According to r2SCAN+D3(BJ), Th2SeS5 (Pm) has a unit cell volume of 210.8 Å³ and a number of formula units Z of 1.

At the WC level, InB2 (P6/mmm) shows a unit cell volume of 35.15 Å³, a number of formula units Z of 1 and a volume per atom of 11.72 Å³.

At the r²SCAN level, Ca9Te2SeC9 (P-62m) shows a unit cell volume of 422.3 Å³, a number of atoms in the cell of 21 and a volume per atom of 20.11 Å³.

According to GGA-PBEsol, Co2Au10In3Sn (Cm) has a unit cell volume of 549.8 Å³, a number of formula units Z of 2 and a volume per atom of 17.18 Å³.

According to r2SCAN+U, Ba3HgMn4(SO4)8 (P1) has a unit cell volume (Z = 1) of 673.9 Å³.

At the r²SCAN level, Hf2Ni21Be6 (Fm-3m) shows a unit cell volume of 1213 Å³, a number of atoms in the cell of 116 and a volume per atom of 10.46 Å³.

According to r²SCAN, In2CF2 (P-3m1) has a unit cell volume of 65.51 Å³, a number of formula units Z of 1 and a volume per atom of 13.10 Å³.

At the RPBE level, B2 LaMg (Pm-3m) shows a unit cell volume of 64.43 Å³ and a number of atoms in the cell of 2.